Computed values

At the r2SCAN+rVV10 level, Sr2Bi2O2S3 (#12) (remark: with spin-orbit coupling) shows a decomposition energy ΔEd (compound minus competing phases) of 46 meV/atom.